| formula | space group | system | method | result |
|---|---|---|---|---|
| Mg2ZnO3 | Immm | (130) surface | band alignment in G0W0 (on r2SCAN's bands) | surface quasiparticle ionisation energy (IE) from G_0W_0 6.64 eV; E<sub>vac</sub> − E<sub>CBM</sub> (G0W0, most stable face) 0.92 eV |
| La2Ta2O7Cl2 | C2/m | (100) surface | G0W0@r2SCAN, with the vacuum from r2SCAN | surface quasiparticle ionisation energy (IE) from G_0W_0 8.99 eV; E<sub>vac</sub> − E<sub>CBM</sub> (G_0W_0) 4.03 eV |
| β-Ge3N4 | P63/m | (11-20) surface | G0W0@r2SCAN, with the vacuum from r2SCAN | surface quasiparticle ionisation energy (IE) from G_0W_0 7.50 eV; E<sub>vac</sub> − E<sub>CBM</sub> (G_0W_0) 3.49 eV |
| Al<sub>2</sub>RbCs<sub>2</sub>AsSe<sub>3</sub> | Pnma | (101) surface | band alignment in G0W0 (on r2SCAN's bands) | surface quasiparticle ionisation energy (IE) from G_0W_0 3.93 eV; E<sub>vac</sub> − E<sub>CBM</sub> (G0W0, most stable face) 0.57 eV |